* cubic PtCu₃ (space group Pm3̄m): DFT (r2SCAN) volume 12.5 Å³ per atom
* rhombohedral Ti₂SnN (space group R3m): DFT (PBEsol) volume 14.0 Å³ per atom
* tetragonal Sr₂Pd₃Sn₄Bi (space group P4̄m2): DFT (r2SCAN) field gradient Vzz (Sr) 3.26 ×10²¹ V/m², field gradient's asymmetry (Sr) 0.62, quadrupole coupling size (Sr) 24.1 MHz, highest NQR line (Sr) 3.88 MHz, field gradient Vzz (Bi) -33.1 ×10²¹ V/m², field gradient's asymmetry (Bi) 0.00
* Y2ZrRh3 (space group P-3m1): DFT (PBEsol) bulk modulus 134 GPa